DFT results

With r2SCAN, we obtain for RbIrCdH6 [P312] an elastic stiffness C11 of 80.7 GPa, an elastic stiffness C12 of 43.1 GPa, an elastic stiffness C13 of 12.7 GPa, an elastic stiffness C33 of 41.4 GPa, an elastic stiffness C44 of 2.9 GPa and an elastic stiffness C15 of 1.8 GPa.